Within PBEsol, Fe₃Ag₃O₄ in R3̄m (remark: not the ground state) is found to have a cell volume per atom of 14.2 Å3/atom.
Within PBEsol+DMFT, V₂Sn₃S₆Se₄ in P3m1 (+2% uniaxial deformation along [112̄0]) is found to have a calculated E_gap of 0.00 eV.
Within PBEsol, D1a WNi₄ is found to have a density of states within about 0.2 eV of the Fermi energy of 0.928 states/eV per atom, a ħω_p (directional average) of 3.233 eV, an ωp (basal plane) of 2.862 eV, an ωp ∥ c of 3.868 eV, a mean ρ0 × λ over crystal directions of 11.85 10⁻¹⁶ Ω m² and a ρ0λ within the basal plane of 14.39 10⁻¹⁶ Ω m².
a VB contact on c-BN(110) was studied in r2SCAN with HSE06 band edges (remark: this method failed its lab check), where its Schottky barrier Φn equals 3.16 eV and its Schottky barrier Φp equals 2.62 eV.
Within r2SCAN+rVV10, Ga₂AlN₃ in Imm2 is found to have a formation energy of -1.02 eV per atom.
Within r2SCAN, La₂PtSi₃ in P6/mmm is found to have an EFG Vzz (Si) of 1.86 ×10²¹ V/m².
rock-salt CaS was studied in r2SCAN, where its hole effective mass (harmonic mean over directions) equals 0.523 m_e.
TiPdAl in P63/mmc was studied in r2SCAN+rVV10, where its cell volume per atom equals 15.1 Å3/atom.